DFT results

Crystal	Space group	Functional	Remark	Result
monoclinic NbW$_2$ZrC$_4$	C2/m	DFT (r2SCAN)	-	conventional cell volume 179.1 Å³; number of formula units Z 2
BaPbN2C2S2Cl2	Pm	DFT (PBEsol)	-	volume of the conventional unit cell (10 atoms) 213.6 Å³
tetragonal Ni$_2$MoSi$_2$	I4/mmm	DFT (r2SCAN)	-	volume of the conventional unit cell 123.0 Å³; number of atoms in the cell 10; volume per atom 12.30 Å³
RuBiO3	Pm-3m	DFT (r2SCAN)	-	cell volume 61.73 Å³; number of formula units Z 1
lacunar spinel Ti$_4$GaS$_8$	-	DFT (PBE)	-	cell volume V 1007 Å³; number of formula units Z 4; volume per atom 19.36 Å³
Mn11CoP23N	P1	DFT (r2SCAN)	-	conventional cell volume (36 atoms) 482.8 Å³; volume per atom 13.41 Å³
tetragonal RhVMo$_2$	P4/mmm	rSCAN	-	unit cell volume (4 atoms) 58.26 Å³; volume per atom 14.57 Å³
KUS3	Pnma	DFT (r2SCAN)	-	unit cell volume 543.0 Å³; number of atoms in the cell 20
Ge2Al2Te5	P-3m1	rev-vdW-DF2	-	cell volume (Z = 1) 244.5 Å³
cubic Ca$_3$GeO$_5$	P-43m	hybrid DFT (HSE06)	-	unit cell volume (9 atoms) 130.0 Å³
orthorhombic Cs$_2$SeS	Imm2	DFT (r2SCAN)	-	cell volume V 368.7 Å³; number of atoms in the cell 8; volume per atom 46.09 Å³
L12 Zn$_3$Nb	Pm-3m	DFT (PBEsol)	-	cell volume (4 atoms) 58.28 Å³
Hf3(CN2)F10	C2/m	r2SCANh	-	conventional cell volume (128 atoms) 2208 Å³
BeGeSb2	I-42d	r2SCAN+rVV10	-	volume of the conventional unit cell 402.4 Å³; number of formula units Z 4
tetragonal CrVPr$_2$O$_6$	P4/mmm	DFT (PBE)	-	volume of the unit cell (Z = 1) 116.5 Å³; volume per atom 11.65 Å³
orthorhombic Ni$_3$GdSi$_2$	Imma	PBE+U	-	unit-cell volume (24 atoms) 340.6 Å³; volume per atom 14.19 Å³
rhombohedral InGaSSe	R3m	MACE-MPA-0 (machine-learned potential)	doubtful: it relaxed to a cell whose proportions differ from the given one's by over 8%	cell volume (hexagonal axes, 12 atoms) 283.8 Å³
cubic In$_3$Yb	Pm-3m	SCAN	-	unit-cell volume (4 atoms) 95.56 Å³
triclinic SrInO$_4$N	P1	DFT (r2SCAN)	-	conventional cell volume 335.8 Å³; number of atoms in the cell 21
monoclinic Hg$_2$Sn$_4$Se$_3$Te$_3$	Pm	PET-MAD-S 1.6 (machine-learned potential)	-	cell volume 378.7 Å³; number of formula units Z 1; volume per atom 31.56 Å³
hcp Y	P6$_3$/mmc	MEAM (force field)	-	unit cell volume (2 atoms) 66.35 Å³
Cd4HgSTe4	R3m	DFT (PBEsol)	-	unit-cell volume (hexagonal axes) 967.2 Å³; number of atoms in the cell 30
monoclinic GaIn$_3$Te$_2$Se$_2$	Pm	r2SCAN+D3(BJ)	-	unit cell volume 504.1 Å³; number of formula units Z 2
orthorhombic Ta$_3$B$_8$	Cmmm	DFT (r2SCAN)	-	unit cell volume 210.5 Å³; number of formula units Z 2; volume per atom 9.570 Å³